Computed values

| Crystal | Space group | Functional | Result |
|---|---|---|---|
| monoclinic Hg2In4O2S5Cl2 | Pm, no. 6 | r2SCAN+rVV10 | unit cell volume (Z = 2) 693.9 Å³ |
| monoclinic BiSbSe3 | P2_1/m, no. 11 | AM05 | unit cell volume 304.7 Å³; number of atoms in the cell 10; volume per atom 30.47 Å³ |
| hexagonal LuBr3 (lutetium bromide) | P6_3/mmc, no. 194 | r2SCAN+D4 | conventional cell volume 558.3 Å³; number of formula units Z 2 |
| tetragonal TiTaO4 | I-4m2, no. 119 | GGA-PBEsol | volume of the unit cell (12 atoms) 146.7 Å³ |
| monoclinic TaNbO5 | Cm, no. 8 | GGA-PBE | unit cell volume (Z = 2) 256.5 Å³ |
| rhombohedral TlAl(SO4)2 (thallium aluminum sulfate) | R-3m, no. 166 | r2SCAN meta-GGA | volume of the unit cell (hexagonal axes) 512.6 Å³; number of atoms in the cell 36; volume per atom 14.24 Å³ |
| rhombohedral ordered Ca2AsCl0.2Br0.8 | R-3m, no. 166 | GGA-PBEsol | cell volume (hexagonal axes, 60 atoms) 1626 Å³ |
| tetragonal Mn2Ge | I4/mmm, no. 139 | GGA-PBEsol | conventional cell volume 152.1 Å³; number of atoms in the cell 12; volume per atom 12.67 Å³ |
| tetragonal Fr2SnCl4 | I4/mmm, no. 139 | GGA-PBEsol | unit cell volume (Z = 2) 526.5 Å³ |
| orthorhombic ordered W0.5Mo0.5N | Pmm2, no. 25 | GGA-PBEsol | unit cell volume (4 atoms) 39.96 Å³ |
| orthorhombic CaCo2O3 | Cmmm, no. 65 | r2SCAN meta-GGA | unit-cell volume 144.0 Å³; number of formula units Z 2 |
| Pd2PtAg5 | Pbam | r2SCAN meta-GGA | conventional cell volume 261.0 Å³; number of atoms in the cell 16; volume per atom 16.31 Å³ |
| Rb3Hg2F7 | I4/mmm | r2SCAN meta-GGA | cell volume 472.6 Å³; number of atoms in the cell 24 |
| tetragonal RuCoAl2 | P4/mmm, no. 123 | GGA-PBEsol | volume of the unit cell 49.18 Å³; number of atoms in the cell 4; volume per atom 12.30 Å³ |
| rhombohedral TiVMo2O6 | R3, no. 146 | r2SCAN+U+rVV10 | unit cell volume (hexagonal axes, 60 atoms) 664.8 Å³ |
| Heusler Co2ZnGe | - | GGA-PBE | volume of the unit cell (16 atoms) 189.5 Å³; volume per atom 11.84 Å³ |
| trigonal Sn2GeI6 | P-31m, no. 162 | r2SCAN+rVV10 | unit-cell volume (9 atoms) 351.8 Å³ |
| trigonal V2O | P-3m1, no. 164 | HISS | unit cell volume (3 atoms) 30.37 Å³ |
| monoclinic La2ScNi2PtC4 | Cm, no. 8 | r2SCAN meta-GGA | conventional cell volume (Z = 2) 300.0 Å³; volume per atom 15.00 Å³ |
| IrSCl3 | C2 | r2SCAN+rVV10 | unit-cell volume 487.0 Å³; number of formula units Z 4; volume per atom 24.35 Å³ |
| cubic CaV7O8 | Fm-3m, no. 225 | r2SCAN+U | conventional cell volume (Z = 4) 670.7 Å³ |
| La2Se3 | Pnma | GGA-PBEsol | cell volume V 541.8 Å³; number of formula units Z 4; volume per atom 27.09 Å³ |
| rhombohedral Mg2Cu3Zn | R-3m, no. 166 | GGA-PBE | volume of the unit cell (hexagonal axes) 267.0 Å³; number of atoms in the cell 18 |
| orthorhombic AgTl4MnF9 | Pmc2_1, no. 26 | PBE+U | unit cell volume (Z = 2) 577.2 Å³; volume per atom 19.24 Å³ |